Simulation summary

At the r2SCAN+U level, rhombohedral UK₂RbCl₆ in R3, rhombohedral shows a distance to the convex hull of 38 meV atom⁻¹ and a ρ of 2.85 g/cm3. According to r2SCAN+rVV10, orthorhombic SnTl₂RbBr₅ in Cmcm, orthorhombic has a distance to the convex hull of 57 meV atom⁻¹, an E_coh of 2.93 eV per atom, a ρ of 5.29 g/cm3 and a SOC-corrected formation energy of -1.068 eV per atom. According to DFT-r2SCAN, monoclinic K₃AsF₆Cl₂ in C2/m, monoclinic has a distance to the convex hull of 59 meV atom⁻¹, an E_coh of 3.56 eV per atom and a ρ of 2.42 g/cm3. According to r2SCAN+rVV10, rhombohedral AcNa₂RbCl₆ in R3, rhombohedral has a distance to the convex hull of 88 meV atom⁻¹, an E_coh of 3.92 eV per atom, a ρ of 3.22 g/cm3 and a SOC-corrected formation energy of -2.436 eV per atom. According to DFT-r2SCAN, K2AgNpO6 in I4/mmm has a distance to the convex hull of 58 meV atom⁻¹, an E_coh of 4.48 eV per atom, a ρ of 5.70 g/cm3 and a SOC-corrected formation energy of -1.923 eV per atom. According to r2SCAN+rVV10, rhombohedral PaHTeI in R3m, rhombohedral has a distance to the convex hull of 0.0 meV atom⁻¹, an E_coh of 4.25 eV per atom, a ρ of 7.55 g/cm3 and a SOC-corrected formation energy of -0.960 eV per atom. According to DFT-r2SCAN, T′-Pr2CuO4 in I4/mmm (remark: 4f levels left out) has a distance to the convex hull of 0.0 meV atom⁻¹, a ρ of 6.92 g/cm3 and a non-4f contribution to the total magnetic moment of 0.00 μB per formula unit. According to r2SCAN+rVV10, cubic YNaCs₂At₆ in Fm-3m, cubic has a distance to the convex hull of 24 meV atom⁻¹, a ρ of 5.66 g/cm3 and a SOC-corrected formation energy of -1.300 eV per atom. At the r2SCAN+U+rVV10 level, RbKFe2Cl6 in C2/c shows a distance to the convex hull of 88 meV atom⁻¹ and a ρ of 2.52 g/cm3. At the r2SCAN+U level, rhombohedral Ac₃CeO₆ in R-3, rhombohedral shows a distance to the convex hull of 16 meV atom⁻¹ and a ρ of 7.65 g/cm3. According to r2SCAN+U, orthorhombic NiLuRbO₃ in Cmcm, orthorhombic has a distance to the convex hull of 134 meV atom⁻¹ and a ρ of 6.18 g/cm3. According to DFT-r2SCAN, monoclinic PbOsP₂O₈ in C2/m, monoclinic has a distance to the convex hull of 17 meV atom⁻¹, an E_coh of 5.26 eV per atom, a ρ of 6.17 g/cm3 and a SOC-corrected formation energy of -1.862 eV per atom.